SrBaAs (I4/mmm) by PBE → cell volume V (12 atoms) 429.8 Å³
AlNiLiSi (F-43m) by PBEsol → unit cell volume 187.0 Å³, number of atoms in the cell 16
Cd2Hg2S3Se (Pmm2) by HSE06 → unit cell volume 213.1 Å³, number of formula units Z 1
AuRbKBr3F (Pm) by SevenNet-l3i5 (machine-learned potential) → conventional cell volume (Z = 1) 228.4 Å³